DFT results

At the r2SCAN+U level, LaVO3 (lanthanum vanadite) (P21/c) shows a C11 of 316 GPa and a C12 of 136 GPa.